Calculated properties

DFT-r2SCAN gives Ba5 Ga1 O11 Pt2 (space group Pnma) a computed band gap of 0.0 eV. DFT-HSE06 predicts that K2 S1 Se5 Sn2 (space group P1) has a computed band gap of 1.9 eV. DFT-r2SCAN predicts that Li2 Mg1 Pt2 Si2 (space group R-3m) has a computed band gap of 0.0 eV. r²SCAN+rVV10 predicts that B1 Se2 (space group P2_1/c) has a computed band gap of 1.9 eV. HSEsol predicts that Cd1 S2 Se1 Zn2 (space group I-4m2) has a computed band gap of 2.3 eV. DFT-HSE06 predicts that Pb1 Se4 Sr3 (space group P4/mmm) (+0.5% equibiaxial strain in (001)) has a computed band gap of 1.8 eV. HSE06+D3(BJ) predicts that S3 Se3 Sn2 Ti1 (space group P3m1) has a computed band gap of 0.9 eV. DFT-HSE06 predicts that C3 Hf2 W1 (space group P-3m1) has a computed band gap of 0.0 eV. HSEsol gives Ga4NP3 (space group Pmm2) a computed band gap of 0.6 eV. DFT-HSE06 predicts that Ba3 Br2 O4 Te1 (space group Amm2) has a computed band gap of 4.5 eV. DFT-HSE06 predicts that Cs1 H1 O7 S2 (space group P-1) has a computed band gap of 7.5 eV. DFT-HSE06 gives the Bi2 I1 In1 S4(010) surface (space group C2/m) (9.8 Å thick film) a computed band gap of 2.3 eV. DFT-r2SCAN predicts that Al6 Fe5 (space group Immm) (+1% equibiaxial strain in (010)) has a computed band gap of 0.0 eV. DFT-PBEsol gives the (110) surface of YCrO4 (space group I41/amd) (10.0 Å film) a computed band gap of 0.0 eV. MGGAC gives Hg1 Se3 Zn2 (space group Imm2) a computed band gap of 1.6 eV. DFT-HSE06 predicts that C14H40N6O16 (space group P-1) has a computed band gap of 5.2 eV.